Computed values

SevenNet-0 (machine-learned potential) run on FePd7 in Fm-3m (remark: without LO-TO splitting) finished: maximum zone-center phonon frequency (no LO-TO splitting) = 194 cm^-1
PBEsol+D3(BJ) run on AlGa3PAs3 in No. 38, (001) biaxial strain, ε∥ = +1.5%, ε⊥ = 0 (remark: without LO-TO splitting) finished: maximum zone-center phonon frequency (no LO-TO splitting) = 370 cm^-1